When BeZnSeTe in I-4m2, #119 is calculated with DFT-PBEsol, the energy relative to the Pmm2 order is 6.219 meV/atom.